Calculated properties

According to r²SCAN, orthorhombic gadolinium orthoaluminate (temperature: 300) has a fractional four-phonon contribution to the inverse lifetime of heat-carrying phonons at 300 K from Boltzmann transport theory at the r2SCAN level of 4.3 % and a r2SCAN BTE mean free path Λ50 at 50% thermal conductivity accumulation at 300 K of 89.6 nm.

At the r2SCAN+rVV10 level, Heusler alloy Ru2TiGe (temperature: 300) shows a fractional four-phonon contribution to the inverse lifetime of heat-carrying phonons at 300 K from Boltzmann transport theory at the r2SCAN level of 8.2 %, a r2SCAN BTE mean free path Λ50 at 50% thermal conductivity accumulation at 300 K of 30.2 nm and an isotope effect P = κ_pure/κ_nat − 1 on the lattice thermal conductivity at 300 K in vdW-corrected r2SCAN of 28.1 %.

According to r²SCAN, cubic Ba4ZnGa12Ge4P6 (I-43m) (temperature: 300) has a fractional four-phonon contribution to the inverse lifetime of heat-carrying phonons at 300 K from Boltzmann transport theory at the r2SCAN level of 6.2 %.

According to r²SCAN, orthorhombic CuHgInTe3 (C2221) (temperature: 300) has a fractional four-phonon contribution to the inverse lifetime of heat-carrying phonons at 300 K from Boltzmann transport theory at the r2SCAN level of 26.1 % and a r2SCAN BTE mean free path Λ50 at 50% thermal conductivity accumulation at 300 K of 36.9 nm.